Computed values

TiCo₂Al₂ [R3m, #160], under uniaxial strain of -1% in the [0001] direction; DFT-PBEsol; average strain perpendicular to the loading direction: 0.376 %
GaSnSb [P3̄m1, #164], under uniaxial strain of +3% in the [11̄00] direction; DFT-r2SCAN; average strain perpendicular to the loading direction: -0.673 %
barium aluminate [P6₃22, #182], under uniaxial strain of +0.75% in the [11̄00] direction; DFT-HSE06; average strain perpendicular to the loading direction: -0.198 %
Nb₃Mo₃PbGe [R3, #146], under uniaxial strain of +2% in the [0001] direction; DFT-r2SCAN; average strain perpendicular to the loading direction: -0.614 %